DFT results

| formula | theory | remark | conduction offset (film less substrate) [eV] |
|---|---|---|---|
| cubic CdSe(100) with a cubic AlSb(100) overlayer, lattice match 3 | r²SCAN+rVV10 with dielectric-dependent hybrid r²SCAN band edges | this method missed its lab check | 0.94 |
| rhombohedral Bi<sub>2</sub>Te<sub>3</sub>(0001) with a hexagonal WSe<sub>2</sub>(0001) overlayer | r²SCAN+rVV10 with HSE06 band edges | - | 1.39 |
| trigonal SrMg<sub>2</sub>Bi<sub>2</sub>(0001) with a cubic LiAlGe(110) overlayer | r²SCAN+rVV10 with HSE06 band edges | - | -0.38 |
| cubic GaSb(110) with a tetragonal CuInTe<sub>2</sub>(110) overlayer | r²SCAN+rVV10 with dielectric-dependent hybrid r²SCAN band edges | this method missed its lab check | -0.08 |
| tetragonal InGaSb<sub>2</sub>(100) [zincblende (110)] with a cubic Sr<sub>3</sub>BiN(110) overlayer | r²SCAN+rVV10 with HSE06 band edges | - | 0.47 |
| cubic Si(110) with a tetragonal CuInS<sub>2</sub>(110) overlayer | r²SCAN+rVV10 with HSE06 band edges | this method missed its lab check | -0.46 |
| F-43m BeTe(110) on F-43m GaAs(110) | r²SCAN+rVV10 | this method missed its lab check | 0.91 |
| tetragonal CuGaSe<sub>2</sub>(101) with a tetragonal ZnGeP<sub>2</sub>(101) overlayer, lattice match 2 | r²SCAN+rVV10 with dielectric-dependent hybrid r²SCAN band edges | this method missed its lab check | 0.60 |